Simulation summary

We ran r²SCAN+rVV10 on chalcopyrite BeSnP2 and found that its shear modulus is 55 GPa and its Young's modulus is 135 GPa.

When bismuth nickel manganese oxide (Bi2NiMnO6) (#14) is calculated with r²SCAN+U, the shear modulus is 68.5 GPa, the Young's modulus is 177 GPa, the Poisson ratio is 0.29, the density is 8.99 g/cm³, the hydrostatic bulk modulus is 133 GPa and the universal anisotropy index is 0.56.

When rhodium tin telluride (RhSnTe) (#14) is calculated with r²SCAN+rVV10, the shear modulus is 61 GPa and the Young's modulus is 153 GPa.

Measurements on CaTe (Fm-3m) find a density of 4.33 g/cm³ (B1) and a bulk modulus of 42 GPa (NaCl type, mean cation polyhedral modulus, equals crystal's by symmetry). We ran r²SCAN+rVV10 on rock salt CaTe (#225) and found that its shear modulus is 27.4 GPa, its Young's modulus is 67.5 GPa, its Poisson ratio is 0.23, its density is 4.35 g/cm³, its hydrostatic bulk modulus is 41.6 GPa and its universal anisotropy index is 0.58.

When cobalt vanadium oxide (CoV2O6) (#14) is calculated with r²SCAN+U, the shear modulus is 51.5 GPa, the Young's modulus is 135 GPa, the Poisson ratio is 0.31, the density is 4.60 g/cm³, the hydrostatic bulk modulus is 117 GPa and the universal anisotropy index is 2.0.

When Mn6Fe intermetallic (#148) is calculated with r2SCAN, the shear modulus is 50 GPa and the Young's modulus is 125 GPa.

When Pd3Sn4 (C2/m) is calculated with r2SCAN, the shear modulus is 36.1 GPa, the Young's modulus is 97.0 GPa, the Poisson ratio is 0.34, the density is 9.15 g/cm³, the hydrostatic bulk modulus is 104 GPa and the universal anisotropy index is 0.35.

When iron ruthenium beryllium silicide (Fe5RuBe4Si6) (#139) is calculated with r2SCAN, the shear modulus is 171 GPa and the Young's modulus is 411 GPa.

We ran r2SCAN on Sc2ZrGa6 intermetallic (#191) and found that its shear modulus is 57.0 GPa, its Young's modulus is 143 GPa, its Poisson ratio is 0.26, its density is 6.33 g/cm³, its hydrostatic bulk modulus is 94.3 GPa and its universal anisotropy index is 1.6.

When La2Cu3GaAl4 intermetallic (#115) is calculated with r2SCAN, the shear modulus is 48.9 GPa, the Young's modulus is 124 GPa, the Poisson ratio is 0.27, the density is 5.64 g/cm³, the hydrostatic bulk modulus is 88.0 GPa and the universal anisotropy index is 0.35.

We ran r2SCAN on Ag3Au5 (Cmmm) and found that its shear modulus is 25 GPa and its Young's modulus is 71 GPa.

We ran r²SCAN+rVV10 on copper mercury gallium telluride (CuHg2GaTe4) (#121) and found that its shear modulus is 18.4 GPa, its Young's modulus is 49.1 GPa, its Poisson ratio is 0.33, its density is 7.08 g/cm³, its hydrostatic bulk modulus is 49.3 GPa and its universal anisotropy index is 0.84.